Calculated properties

tetragonal Co2ZrSi2 in I4/mmm, tetragonal, compare: elements | DFT-LDA | DFT-LDA atomic volume 12.84 Å³ per atom | energy of formation ΔEf (DFT-LDA) -0.923 eV/atom